Calculated properties

## hexagonal PbI<sub>2</sub>(0001) [4H polytype]/InSe(0001) (P6<sub>3</sub>/mmc) interface
r²SCAN+rVV10 with HSE06 band edges results
ΔE<sub>v</sub> (PbI<sub>2</sub> relative to InSe): -0.867 eV
ΔE<sub>c</sub> (PbI<sub>2</sub> relative to InSe): 0.210 eV